BaMg2P2 (space group P-3m1); PBEsol; frequency of the lowest Γ-point optical mode (negative values denote imaginary frequencies): 105.7 cm⁻¹; average κ_L at 300 K: 5.943 W/mK; lattice contribution to the thermal conductivity normal to the c axis at 300 K: 6.411 W/mK; c-axis component of the lattice thermal conductivity tensor at 300 K: 5.007 W/mK; mean κ_lat of the monoisotopic crystal at T = 300 K: 6.021 W/mK
tetragonal germanium disulphide (space group I-42d); PBEsol; frequency of the lowest Γ-point optical mode (negative values denote imaginary frequencies): 90.63 cm⁻¹; average κ_L at 300 K: 4.922 W/mK; lattice contribution to the thermal conductivity normal to the c axis at 300 K: 4.227 W/mK; c-axis component of the lattice thermal conductivity tensor at 300 K: 6.313 W/mK; mean κ_lat of the monoisotopic crystal at T = 300 K: 5.043 W/mK
B2 TiRu, +3% (110) biaxial strain; PBEsol; frequency of the lowest Γ-point optical mode (negative values denote imaginary frequencies): 197.6 cm⁻¹; λ_ep: 0.146; electron mean free path (EMFP) at 300 K: 30.66 nm
HfZrC (space group R3m); PET-OMAD-S (machine-learned potential); frequency of the lowest Γ-point optical mode (negative values denote imaginary frequencies): 153.2 cm⁻¹
YAlN2 (space group P3m1); PET-OMAD-S (machine-learned potential); frequency of the lowest Γ-point optical mode (negative values denote imaginary frequencies): 157.5 cm⁻¹; average κ_L at 300 K: 17.46 W/mK; lattice contribution to the thermal conductivity normal to the c axis at 300 K: 19.10 W/mK; c-axis component of the lattice thermal conductivity tensor at 300 K: 14.19 W/mK; mean κ_lat of the monoisotopic crystal at T = 300 K: 17.47 W/mK
Ca2ZrSnO6 (space group P4/mmm); MACE-MPA-0 (machine-learned potential); frequency of the lowest Γ-point optical mode (negative values denote imaginary frequencies): -155.0 cm⁻¹
Ti2NbN3 (space group I4/mmm); PET-OMat-S (machine-learned potential); frequency of the lowest Γ-point optical mode (negative values denote imaginary frequencies): -119.8 cm⁻¹
tetragonal PdO (space group P42/mmc), at 15 GPa; PBE; frequency of the lowest Γ-point optical mode (negative values denote imaginary frequencies): 154.7 cm⁻¹
PbFCl (space group P63/mmc), +0.5% uniaxial strain along [0001]; PBE; frequency of the lowest Γ-point optical mode (negative values denote imaginary frequencies): 18.87 cm⁻¹; average high-frequency dielectric constant: 4.523; orientationally averaged refractive index in the long-wavelength limit: 2.127; birefringence n_∥ − n_⊥ relative to the optic axis: 0.002; vs measured: unstrained PbFCl (P4/nmm): refractive index = 2.15 (single crystal, at 420 nm)
SnSiO3 (space group R-3); PBEsol; frequency of the lowest Γ-point optical mode (negative values denote imaginary frequencies): 119.0 cm⁻¹; average high-frequency dielectric constant: 4.611; orientationally averaged refractive index in the long-wavelength limit: 2.147; birefringence n_∥ − n_⊥ relative to the optic axis: 0.008
NaCl-type strontium monosulfide, -1.2% strain applied along the [111] axis; PBEsol; frequency of the lowest Γ-point optical mode (negative values denote imaginary frequencies): 185.9 cm⁻¹; average κ_L at 300 K: 12.84 W/mK; lattice contribution to the thermal conductivity normal to the c axis at 300 K: 12.71 W/mK; c-axis component of the lattice thermal conductivity tensor at 300 K: 13.10 W/mK; mean κ_lat of the monoisotopic crystal at T = 300 K: 12.96 W/mK
TiTaCN (space group P4/mmm); r2SCAN; frequency of the lowest Γ-point optical mode (negative values denote imaginary frequencies): 215.4 cm⁻¹
PtNiSi4 (space group R-3m); PET-OMat-S (machine-learned potential); frequency of the lowest Γ-point optical mode (negative values denote imaginary frequencies): 54.68 cm⁻¹
InAlAsSb (space group R3m), -1.2% (0001) biaxial strain; PET-OMAD-S (machine-learned potential); frequency of the lowest Γ-point optical mode (negative values denote imaginary frequencies): 42.55 cm⁻¹
AuCu I, -1% (001) biaxial strain; PBEsol; frequency of the lowest Γ-point optical mode (negative values denote imaginary frequencies): 139.0 cm⁻¹
LiAuGe (space group P6_3/mmc); MACE-MPA-0 (machine-learned potential); frequency of the lowest Γ-point optical mode (negative values denote imaginary frequencies): 36.23 cm⁻¹